InAl3B2As6 (P1)
functional: MACE-MPA-0 (machine-learned potential)
volume of the conventional unit cell: 254.5 Å³
number of atoms in the cell: 12

CeAgGe (P63mc)
functional: GAM
remark: doubtful: it relaxed to a cell whose proportions differ from the given one's by over 8%
volume of the conventional unit cell (Z = 2): 144.7 Å³

Sc4CSe2S (Cmmm)
functional: PBEsol
volume of the conventional unit cell: 277.7 Å³
number of formula units Z: 2

RuMoN2 (R-3m)
functional: PET-MAD-S 1.6 (machine-learned potential)
volume of the conventional unit cell (hexagonal axes): 118.0 Å³
number of formula units Z: 3
volume per atom: 9.833 Å³

RuIr (P4/mmm)
functional: PBE
volume of the conventional unit cell: 28.23 Å³
number of atoms in the cell: 2

BaPdP (P21/c)
functional: r2SCAN+rVV10
volume of the conventional unit cell: 298.2 Å³
number of atoms in the cell: 12

ordered W1.5Mo1.5Ni (P4mm)
functional: MS0
volume of the conventional unit cell: 113.9 Å³
number of atoms in the cell: 8
volume per atom: 14.24 Å³

La4AcNi2Pd2In (Pmmm)
functional: r2SCAN
volume of the conventional unit cell: 265.5 Å³
number of atoms in the cell: 10
volume per atom: 26.55 Å³

Be3B2C (Pnma)
functional: r2SCAN
volume of the conventional unit cell: 180.5 Å³
number of formula units Z: 4

LaNiZn (Pnma)
functional: PBE
volume of the conventional unit cell: 239.5 Å³
number of formula units Z: 4

WReS4 (P-6m2)
functional: LDA
volume of the conventional unit cell: 99.42 Å³
number of atoms in the cell: 6

Mo4Co2NiPt (Pmm2)
functional: PBEsol
volume of the conventional unit cell (Z = 2): 211.2 Å³

Rh2ZnSi (P4/mmm)
functional: SCAN
volume of the conventional unit cell: 51.12 Å³
number of formula units Z: 1

CaMn2N3 (P3112)
functional: r2SCAN
volume of the conventional unit cell (18 atoms): 190.6 Å³

KGdS2 (R-3m)
functional: PBE
volume of the conventional unit cell (hexagonal axes): 322.1 Å³
number of atoms in the cell: 12
volume per atom: 26.84 Å³

Sr2YScPt4Zn2 (C222)
functional: r2SCAN+SOC
volume of the conventional unit cell: 439.1 Å³
number of atoms in the cell: 20
volume per atom: 21.95 Å³